Computed values

HSE gives cesium tetrafluoroantimonate(III) (C2) (lattice fixed to that of CsAsF<sub>4</sub>) a theoretical energy gap of 5.62 eV.